- Nb5Fe4Pd (space group C2/m): r2SCAN, quasi-harmonic to first order, at constant pressure, with the electrons' part, if any heat capacity at constant pressure at 300 K by r2SCAN 242 J/(mol K)